Simulation summary

| Crystal | Space group | Theory | in-plane electron effective mass [m_0] | n-type DOS effective mass [m_0] | Conduction-band effective DOS at 300 K [cm⁻³] | Energy difference between the first and second conduction bands [eV] | Effective hole mass [m_0] | in-plane hole effective mass [m_0] |
|---|---|---|---|---|---|---|---|---|
| PaO<sub>2</sub>Cl | Cmcm | r2SCAN+rVV10 | 10 | 19 | 2e+21 | 0.00 | 1.0 | 0.88 |
| LiBiI<sub>4</sub> | P2/m | r2SCAN+rVV10 | 0.33 | 0.51 | 9.1e+18 | 0.58 | 0.96 | 1.0 |
| AuAlS<sub>2</sub> | C2/c | r2SCAN+rVV10 | 0.66 | 2.6 | 1e+20 | 0.00 | 1.0 | 0.89 |
| gamma-ZrP (Zr(H<sub>2</sub>PO<sub>4</sub>)(PO<sub>4</sub>)·2H<sub>2</sub>O) | - | r2SCAN+rVV10 | 3.6 | 9.5 | 7.4e+20 | 0.00 | 6.9 | 4.6 |